Computed values

formula, space group, method, remark, net magnetic moment [μB per formula unit]
HoZnAsO, P4/nmm, r²SCAN+rVV10, 4f moments left out, 0.00